Simulation summary

Formula; Space group; Method; Result
trigonal Sr₃Cu₂Be₂As₄; P3̄m1; r2SCAN; "width of the hyperbolic range of photon energy 0.00 eV; chroma C* 4; lightness L* 70; redness a* -3; yellowness b* 1; share of sunlight that a flat surface absorbs 65 %"
orthorhombic PtTeI; Pmmn; r²SCAN+rVV10; "width of the hyperbolic range of photon energy 1.83 eV; chroma C* 10; lightness L* 76; redness a* 2; yellowness b* 9; least plasma energy over polarisations 1.36 eV"
AgAlGe; Ima2; r2SCAN; "width of the hyperbolic range of photon energy 0.00 eV; chroma C* 1; lightness L* 89; redness a* 1; yellowness b* 0.00; least plasma energy over polarisations 5.73 eV"
orthorhombic SrMgPt; Pnma; r2SCAN; "width of the hyperbolic range of photon energy 0.00 eV; chroma C* 14; lightness L* 81; redness a* -4; yellowness b* 13; least plasma energy over polarisations 3.52 eV"
Li2ZnSb; F-43m; r²SCAN+rVV10; "width of the hyperbolic range of photon energy 0.00 eV; chroma C* 18; lightness L* 78; redness a* 6; yellowness b* 17; least plasma energy over polarisations 5.61 eV"
Ti2CS; P63/mmc; r²SCAN+rVV10; "width of the hyperbolic range of photon energy 0.00 eV; chroma C* 12; lightness L* 73; redness a* 1; yellowness b* 12; least plasma energy over polarisations 2.48 eV"
orthorhombic Sr₃In₂Ge; Cmcm; r²SCAN+rVV10; "width of the hyperbolic range of photon energy 0.53 eV; chroma C* 1; lightness L* 74; redness a* -1; yellowness b* 0.00; least plasma energy over polarisations 0.98 eV"